First-principles data

DFT-PBE run on cubic CsPbBr3 in Pm-3m finished: unit cell volume = 217.0 Å³, number of atoms in the cell = 5
r2SCAN-L run on Ga₂PdCaGe in I4mm, tetragonal finished: unit cell volume = 192.1 Å³, number of formula units Z = 2, volume per atom = 19.21 Å³
DFT-r2SCAN run on Ga3N2As in P3m1 finished: unit cell volume (Z = 1) = 88.60 Å³
PET-OMat-S (machine-learned potential) run on TiNb₂HfC₄ in P2/m, monoclinic finished: unit cell volume = 91.19 Å³, number of formula units Z = 1
DFT-r2SCAN run on TaTi₂C₃ in Immm, orthorhombic finished: unit cell volume (Z = 2) = 125.8 Å³
DFT-PBE run on sellaite (MgF₂) finished: unit cell volume (6 atoms) = 69.80 Å³
vdW-DF-cx run on hexagonal Pd₂Ge in P6̄2m, hexagonal finished: unit cell volume (Z = 3) = 133.1 Å³
DFT-PBEsol run on Al₂CoRh in P4/mmm, tetragonal finished: unit cell volume (4 atoms) = 49.32 Å³
r2SCAN+rVV10 run on MgZr3N4 in I4/mmm finished: unit cell volume (Z = 2) = 185.8 Å³
DFT-HSE06 run on Pd₄Zr₃SbPAs₂ in Fmm2, orthorhombic finished: unit cell volume = 897.2 Å³, number of formula units Z = 4
DFT (LDA) run on In₅SbSe₂Te₇ in P3m1, trigonal finished: unit cell volume (Z = 1) = 426.9 Å³
DFT-PBE run on Al₂Mg₅ in C2/m, monoclinic finished: unit cell volume = 601.5 Å³, number of formula units Z = 4
DFT-r2SCAN run on CaAl2Si2-type Cd₂BaAs₂ finished: unit cell volume = 138.5 Å³, number of atoms in the cell = 5
DFT (LDA) run on Pb₄C₃Ge in P3m1, trigonal finished: unit cell volume = 157.7 Å³, number of atoms in the cell = 8
CHGNet 0.3.0 (machine-learned potential) run on zinc-blende CdS finished: unit cell volume = 209.5 Å³, number of atoms in the cell = 8
DFT-r2SCAN run on PdCaSi in P2₁/c, monoclinic finished: unit cell volume (Z = 4) = 235.1 Å³
DFT-r2SCAN run on Rh₆LaSi₃Sb in P6̄m2, hexagonal finished: unit cell volume (Z = 1) = 173.6 Å³
r2SCAN+rVV10 run on CrBa₃N₃ in P6₃/m, hexagonal finished: unit cell volume (Z = 2) = 319.0 Å³
DFT-PBE run on Gd₃CHSe₂ in P6₃/mmc, hexagonal finished: unit cell volume (Z = 2) = 272.0 Å³
DFT-r2SCAN run on Zr₂AlLiO₆ in Pmm2, orthorhombic finished: unit cell volume (10 atoms) = 128.3 Å³
PET-OMAD-S (machine-learned potential) run on rock-salt LaSb finished: unit cell volume = 273.1 Å³, number of formula units Z = 4
DFT-r2SCAN run on V2FeCoP2 in Pmc21 finished: unit cell volume = 135.4 Å³, number of formula units Z = 2, volume per atom = 11.28 Å³
PET-OMAD-S (machine-learned potential) run on PdHf₅ in Cmmm, orthorhombic finished: unit cell volume = 242.6 Å³, number of formula units Z = 2
DFT-PBEsol run on LaOH in F4̄3m, cubic finished: unit cell volume (12 atoms) = 177.1 Å³, volume per atom = 14.76 Å³
DFT-HSE06 run on Pb₂K₂Ge₂O₇ in P3̄, trigonal finished: unit cell volume = 234.3 Å³, number of atoms in the cell = 13
DFT-PBEsol run on CuPt-ordered In₀.₅Al₀.₅P in R3m, rhombohedral finished: unit cell volume (hexagonal axes, 12 atoms) = 273.8 Å³
MACE-MPA-0 (machine-learned potential) run on Pt₃Co in Pmmm, orthorhombic finished: unit cell volume (4 atoms) = 58.81 Å³
r2SCAN+rVV10 run on α-PbO₂ in Pbcn, orthorhombic finished: unit cell volume (12 atoms) = 162.2 Å³, volume per atom = 13.52 Å³
SevenNet-l3i5 (machine-learned potential) run on W₂Ta₃V₂C₇ in R3m, rhombohedral finished: unit cell volume (hexagonal axes, Z = 3) = 438.3 Å³, volume per atom = 10.43 Å³
DFT-PBEsol run on NbSn2 in P6422 finished: unit cell volume (Z = 3) = 182.3 Å³
r2SCAN+rVV10 run on Ir₂Zr₂SbAs in P4̄m2, tetragonal finished: unit cell volume = 119.9 Å³, number of formula units Z = 1
DFT-r2SCAN run on GeSi₂N₄ in Imma, orthorhombic finished: unit cell volume = 246.5 Å³, number of atoms in the cell = 28